Simulation summary

| Formula | Space group | Case | Functional | Remark | Maximum zone-center phonon frequency (no LO-TO splitting) [cm-1] |
|---|---|---|---|---|---|
| HfNb3CN3 | No. 221 | - | PBEsol | without LO-TO splitting | 566 |
| Na2AgRhCl6 | No. 225 | - | PET-OMAD-S (machine-learned potential) | without LO-TO splitting | 335 |
| Ir3Cu7 | No. 8 | - | SevenNet-l3i5 (machine-learned potential) | without LO-TO splitting | 233 |
| KNbN2 | Fd-3m | - | PBEsol | without LO-TO splitting | 1082 |
| GaAlSb2 | No. 160 | - | r2SCAN | without LO-TO splitting | 328 |
| BaSr3SnGe3 | No. 25 | - | PBEsol | without LO-TO splitting | 183 |
| monoclinic benzene (C6H6) | - | at 0.5 GPa | rVV10 | without LO-TO splitting | 3117 |
| In5P2As3 | No. 8 | at 1.5 GPa | r2SCAN | without LO-TO splitting | 329 |